First-principles data

r2SCAN predicts that TaMnIrGa (space group F-43m) has an E_hull of 75 meV atom⁻¹, an atomisation energy per atom of 5.70 eV per atom, a volumetric mass density of 14.67 g/cm^3 and a spin-orbit-corrected formation energy per atom of -0.417 eV per atom.